Computed values

C₃H₃O₃N₂Br (P2₁/m, monoclinic) by r2SCAN+rVV10 => effective electron mass at 20° to the a* axis 5.0 m0, electron m* (∥ b) 5.5 m0, electron effective mass m_e* at 20° from c 8.6 m0
CaHgGa₂Cl₈ (R3̄, rhombohedral) by r2SCAN+rVV10 => ab-plane effective electron mass 2.1 m0, c-axis electron effective mass 13 m0